DFT results

Compound	Space group	Method	Remark	Result
CdNi2F6	P-31m	r2SCAN+U	-	unit cell volume (Z = 1) 111.7 Å³
triclinic Fe2SBr2	P-1	r2SCAN+rVV10	-	unit cell volume (Z = 8) 893.2 Å³
Pb2ZrTiO6	Pmm2	MACE-MPA-0+D3(BJ) (machine-learned potential)	-	unit cell volume 140.2 Å³; number of atoms in the cell 10; volume per atom 14.02 Å³
tetragonal KNaTl2Cl8	I-4	TM	-	unit cell volume 659.2 Å³; number of formula units Z 2
A15 V3Sb	Pm-3n	rSCAN	-	unit cell volume (8 atoms) 117.8 Å³
orthorhombic La2Au4Zn3Cd	C222	DFT (PBEsol)	-	unit cell volume 417.2 Å³; number of formula units Z 2
orthorhombic Fe2Co3PtNi2	Pmm2	HSE12s	doubtful: the cell isn't fully relaxed	unit cell volume 107.4 Å³; number of atoms in the cell 8
monoclinic La4Au2In5	P2/m	r2SCAN meta-GGA	-	unit cell volume (11 atoms) 309.3 Å³
Nb6Mn4AgPd	I4/mmm	optB86b-vdW	-	unit cell volume (24 atoms) 365.3 Å³
tetragonal HfAuSiAs	P4/nmm	DFT (PBEsol)	-	unit cell volume 139.7 Å³; number of formula units Z 2; volume per atom 17.47 Å³
CsPI3	P21/c	r2SCAN+rVV10	-	unit cell volume (20 atoms) 842.8 Å³
hcp Ta	P6_3/mmc	PET-OMat-S (machine-learned potential)	-	unit cell volume 37.53 Å³; number of atoms in the cell 2; volume per atom 18.77 Å³
C6H4F4Br2N2	P-1	r2SCAN+D3(BJ)	-	unit cell volume (Z = 1) 239.8 Å³
Heusler VMn2Al	Fm-3m	DFT (PBEsol)	doubtful	unit cell volume 189.3 Å³; number of formula units Z 4; volume per atom 11.83 Å³
tetragonal Cs2ZnCl4F	P4/mmm	DFT (PBEsol)	-	unit cell volume 236.6 Å³; number of atoms in the cell 8
triclinic FeN4	P-1	DFT (PBEsol)	-	unit cell volume (Z = 1) 36.20 Å³